ordered Sr0.5Ca0.5Ni2Ge (P-6m2) was studied in DFT-r2SCAN, where its worst-axis ρ_0λ equals 75.4 ×10⁻¹⁶ Ω m². Within DFT-r2SCAN, ScAg6Zn5 (Cmmm) is found to have a worst-axis ρ_0λ of 17.7 ×10⁻¹⁶ Ω m².